hybrid DFT (HSE06) gives SnGe3Se3Te (space group Pm) a calculated lowest direct bandgap of 1.123 eV. DFT (r2SCAN) predicts that Cs2CrPu3O12 (space group R-3m) has an electron effective mass in the ab plane of 3.4 m_e and an electron effective mass me* along the c direction of 4.0 m_e. r2SCAN+rVV10 shifted to the HSE06 gap predicts that LiBiGe3Te5 (space group R3m) has a n∞ of 5.16, an electronic dielectric constant of 26.6, a refractive index n (λ = 589 nm) of 6.33, a long-wavelength refractive-index anisotropy of 0.395, a Δn at 589 nm of 1.041 and a direct absorption onset at α = 1 μm⁻¹ of 1.23 eV. the study of a defect in HSE06 (with r2SCAN+rVV10's lattice and size correction) predicts that a S vacancy defect (Vac(S)) in AlSiS (space group R-3m) has a HSE06 defect acceptor level above the VBM of 0.90 eV and a HSE06 energy separation between the deepest defect level and the nearest band edge of 0.67 eV. DFT (r2SCAN) predicts that a (001) slab of scheelite LuNbO4 (space group I41/a) (5.4 Å slab) has a calculated E_gap of 4.7 eV. hybrid DFT (HSE06) gives CaMg3 (space group Fm-3m) a calculated E_gap of 0.0 eV. r2SCAN shifted to the HSE06 gap gives Li4Sr3Sn2N6 (space group C2/m) a n∞ of 2.29, an electronic dielectric constant of 5.25, a refractive index n (λ = 589 nm) of 2.44, a long-wavelength refractive-index anisotropy of 0.125, a Δn at 589 nm of 0.155 and a direct absorption onset at α = 1 μm⁻¹ of 2.63 eV. MACE-MPA-0 (machine-learned potential) gives CoPt6In (space group P4/mmm) ((001)-plane biaxial strain: +1%) (remark: not the ground state) a total energy per atom referenced to zero strain of 1.938 meV/atom and a direction-averaged in-plane stress σip (positive for tension) of 1.934 GPa. HSE06+D3 predicts that ZrSn2S6 (space group P-31c) has a cell volume per atom of 24 Å^3/atom. r2SCAN+U predicts that Cu2MnO4 (space group I41/amd) has a Cu–O nearest-neighbor distance of 1.85 Å and a Mn–O nearest-neighbor distance of 1.97 Å. r2SCAN+rVV10 gives Be2NOF5 (space group P212121) a cell volume per atom of 13 Å^3/atom. r2SCAN+rVV10 gives hexagonal Ho(0001) grown on cubic BaSe(100) a minimum interfacial distance of 2.89 Å and a potential step due to the interface dipole of 1.23 eV. r2SCAN+rVV10 gives Ba4IrI2Br (space group P2/m) a volume-normalized absorption cross section of a small nanosphere in water (400–700 nm) of 11 μm²/μm³ and a volume-normalized absorption cross section of a small nanosphere in water (700–1350 nm) of 12 μm²/μm³. DFT (r2SCAN) predicts that V3Se (space group I-42m) (+4.5% uniaxial strain along [001]) has a calculated E_gap of 0.0 eV. r2SCAN+rVV10 gives K7Ga9S16 (space group P-1) a magnetization M of 0.0 μB/atom. vdW-DF-C09 predicts that LaMnAs (space group P4/nmm) has a calculated E_gap of 0.0 eV. r2SCAN+rVV10 gives orthorhombic VB(001) grown on hexagonal Ti2AlC(0001) a work per unit area to separate the interface into two free surfaces of 4.72 J/m², a minimum interfacial distance of 2.25 Å and a contact potential of -0.76 eV. DFT (r2SCAN) predicts that Yb3ScO6 (space group R-3) has an energy above hull (E_hull) of 12 meV/atom, an atomisation energy per atom of 6.27 eV/atom, a ρ of 8.11 g/cm³ and a formation energy with SOC of -3.591 eV/atom. hybrid DFT (HSE06) gives Fr4HgAs2 (space group R-3m) a calculated direct gap Eg^dir of 1.18 eV, a calculated electronic band gap Eg with SOC included of 0.82 eV and a calculated Eg^dir (with SOC) of 1.04 eV. DFT (r2SCAN) gives Y3Mg3IrCuAu (space group P-6) a Vzz at the Y nucleus of 4.76 ×10²¹ V/m², an EFG asymmetry (Y) of 0.55, a Vzz at the Mg nucleus of -0.51 ×10²¹ V/m², an EFG asymmetry (Mg) of 0.10, a Mg NQCC (absolute value) of 2.46 MHz and a highest nuclear quadrupole resonance frequency of magnesium of 0.736 MHz. r2SCAN+rVV10 predicts that Cs2CeCu2Se4 (space group C2/m) has a VBM-referenced center of mass of the occupied Cu 3d partial DOS of -1.97 eV, a 4p orbital population per Se atom (occupied states) of 4.8 and a VBM-referenced center of mass of the occupied Se 4p partial DOS of -2.77 eV. r2SCAN+rVV10 gives In3SnI5 (space group P21/c) a formation energy of -0.5 eV/atom. r2SCAN+rVV10 predicts that Cs3NaMo2S8 (space group P-3m1) has an average Bader volume of Cs of 37.6 Å^3, an average Bader volume of Na of 9.2 Å^3, an average Bader volume of Mo of 14.5 Å^3 and an average Bader volume of S of 35.3 Å^3. r2SCAN+rVV10 gives Ni2TeS3 (space group P-3m1) a cell volume per atom of 17 Å^3/atom.